Computed values

| formula | space group | system | theory | remark | γ [mJ/(mol K²)] |
|---|---|---|---|---|---|
| orthorhombic ZrV2WC2 | Pmma, no. 51 | - | PBEsol+DMFT | - | 8.172 |
| BaMn2NP | Cmcm | at 7.5 GPa | PBEsol+DMFT | not the ground state | 59.65 |
| tetragonal WIr3Ni4 | I4/mmm, no. 139 | - | PBEsol+DMFT | - | 19.080 |
| tetragonal HfVNi2Ge4 | P4mm, no. 99 | in the unit cell of HfTiNi2Ge4 | PBEsol+DMFT | - | 28.312 |
| tetragonal Hf5MoFe4 | P4/mmm, no. 123 | (110) slab, 4.4 Å thick film | PBEsol+DMFT | - | 31.97 |
| C15 ZrFe2 | Fd-3m, no. 227 | - | PBEsol+DMFT | - | 34.44 |
| Nb2MoRh | Fm-3m | - | PBEsol+DMFT | - | 12.328 |
| Nb2BiS6 | C2/m | -1.5% biaxial strain in the (001) plane | PBEsol+DMFT | - | 3.402 |
| Mg2TiPb | C2/m | - | PBEsol+DMFT | - | 11.464 |
| hexagonal NbW2AlC2 | P63/mmc, no. 194 | - | PBEsol+DMFT | - | 7.440 |
| Co2Ni2Cu3 | Imm2 | - | PBEsol+DMFT | - | 120.19 |
| orthorhombic PdSn | Pnma, no. 62 | - | PBEsol+DMFT | - | 1.108 |
| cubic TaVW2 | Fm-3m, no. 225 | - | PBEsol+DMFT | - | 8.568 |
| NiZn2Ga | P63/mmc | - | PBEsol+DMFT | - | 2.604 |
| CrCo2 | Cmcm | (001) surface, 5.9 Å film | PBEsol+DMFT | - | 18.522 |
| trigonal Nb2SiSTe | P3m1, no. 156 | - | PBEsol+DMFT | - | 3.900 |
| cubic ordered Cr3Sn0.5Si0.5 | Pm-3, no. 200 | - | PBEsol+DMFT | - | 8.616 |
| MgTi2O4 | Cmcm | - | PBEsol+DMFT | - | 9.121 |
| ZrCo2As2 | I4/mmm | on the lattice of ZrCo2P2 | PBEsol+DMFT | - | 20.615 |
| cubic VMnFeGa | F-43m, no. 216 | uniaxial [111] strain of +2.4% | PBEsol+DMFT | - | 18.532 |
| cubic ScTiIrNi | F-43m, no. 216 | (110) slab, 8.8 Å thick film | PBEsol+DMFT | - | 9.216 |
| monoclinic Ta6Nb | C2/m, no. 12 | (100) slab, 10.3 Å thick film | PBEsol+DMFT | - | 20.202 |
| tetragonal Ni4Al | I4/m, no. 87 | - | PBEsol+DMFT | - | 17.455 |
| triclinic CoPd2Ge8 | P-1, no. 2 | - | PBEsol+DMFT | - | 9.13 |
| hexagonal TiTe2 | P63mc, no. 186 | - | PBEsol+DMFT | - | 4.659 |
| CaVMnP2 | I-4m2 | - | PBEsol+DMFT | - | 34.835 |
| trigonal Ru2Ni2Cu | P-3m1, no. 164 | - | PBEsol+DMFT | - | 20.830 |
| orthorhombic HfZr2TiN2 | Amm2, no. 38 | (010) slab, 3.8 Å thick film | PBEsol+DMFT | - | 15.618 |
| tetragonal Zr2VSi2 | P4/mbm, no. 127 | - | PBEsol+DMFT | - | 8.335 |
| Hf2NiAsP | P63/mmc | (10-10) surface, 6.5 Å film | PBEsol+DMFT | - | 3.500 |
| trigonal CoAg4Cu3 | P3m1, no. 156 | - | PBEsol+DMFT | - | 41.064 |
| HfZrPd2 | Pmmm | - | PBEsol+DMFT | - | 8.340 |